Calculated properties

* Pd2NdSi2 (001) [I4/mmm], outermost layer Nd, subsurface Si: r²SCAN vacuum work function 2.64 eV
* AlZnMg6 [P-6m2], Hg-on-Al substitution, 1 in every 6 substituted: HSE density of states within about 0.4 eV of the Fermi energy 0.307 states/eV per atom